Computed values

Ga3Fe5 (space group Cmmm) by r2SCAN => unit cell volume (16 atoms) 203.4 Å³
Ga5As4Sb (space group Cm) by PET-MAD-S 1.6 (machine-learned potential) => unit-cell volume (20 atoms) 478.9 Å³
ilmenite SnZnO3 by PBEsol0 => volume of the unit cell (hexagonal axes, 30 atoms) 332.9 Å³
BiPdOs (space group F-43m) by HSE06 => volume of the unit cell 238.5 Å³, number of formula units Z 4
Al5Mo (space group R-3c) by r2SCAN => unit cell volume (hexagonal axes) 545.8 Å³, number of formula units Z 6
Ti2Cu2O5 (space group C2/m) by r2SCAN => volume of the conventional unit cell (Z = 2) 211.5 Å³, volume per atom 11.75 Å³
Zn2CdTe2S (space group Cmc21) by r2SCAN+rVV10 => volume of the unit cell 644.4 Å³, number of atoms in the cell 24
AlB2-type TiB2 (space group P6/mmm) by r2SCAN+rVV10 => volume of the unit cell (3 atoms) 25.44 Å³
SnGe7C2 (space group I-4m2) by PBEsol => unit-cell volume (20 atoms) 379.6 Å³, volume per atom 18.98 Å³
Hg2PoSe (space group I-42d) by r2SCAN+rVV10 => unit cell volume (Z = 4) 531.7 Å³
Sb(TeO3)Cl (space group Pnma) by r2SCAN+rVV10 => unit cell volume 434.9 Å³, number of atoms in the cell 24
Bi2ZnLa6 (space group P-62m) by r2SCAN+D3(BJ) => unit cell volume (9 atoms) 291.9 Å³